Calculations on YRhSi (space group Pnma) with r2SCAN yield a volume of the conventional unit cell of 215.8 Å³ and a number of formula units Z of 4.

With PET-OMAD-S (machine-learned potential), we obtain for Y<sub>3</sub>MgPt<sub>4</sub>Sb<sub>4</sub> (space group P-43m) a volume of the unit cell of 271.7 Å³ and a number of formula units Z of 1.

With r2SCAN, we obtain for PbGeSi<sub>3</sub> (space group Imm2) a unit cell volume (Z = 4) of 479.0 Å³.

Calculations on Ga<sub>6</sub>Sb<sub>5</sub>As (space group P3m1) with PBEsol yield a volume of the unit cell of 331.4 Å³, a number of atoms in the cell of 12 and a volume per atom of 27.61 Å³.

Calculations on beta-InGaO<sub>3</sub> with PBEsol yield a conventional cell volume of 247.7 Å³ and a number of formula units Z of 4.

Calculations on HfZrAsP (space group R3m) with N12 yield a unit cell volume (hexagonal axes) of 215.9 Å³ and a number of formula units Z of 3.

Calculations on CsSbO<sub>2</sub> (space group C2/c) with r2SCAN yield a cell volume V of 385.6 Å³ and a number of atoms in the cell of 16.

Calculations on Cs<sub>2</sub>FeF<sub>5</sub> (space group P4/mmm) with r2SCAN yield a cell volume V of 174.7 Å³, a number of formula units Z of 1 and a volume per atom of 21.83 Å³.